First-principles data

When CaNaAuGeS4 (C2) is calculated with PBEsol, the volume of the conventional unit cell (16 atoms) is 367.0 Å³. We ran PET-MAD-S 1.6 (machine-learned potential) on AlGa<sub>2</sub>Sb<sub>3</sub> (P3m1, trigonal) and found that its unit cell volume (6 atoms) is 174.7 Å³. We ran r²SCAN+rVV10 on GaZn<sub>3</sub>Cs<sub>2</sub>Sb<sub>4</sub> (C222, orthorhombic) and found that its unit cell volume is 604.8 Å³, its number of formula units Z is 2 and its volume per atom is 30.24 Å³. When AlB<sub>2</sub>N<sub>2</sub>P (I-4m2, tetragonal) is calculated with PBEsol, the unit cell volume (12 atoms) is 111.6 Å³.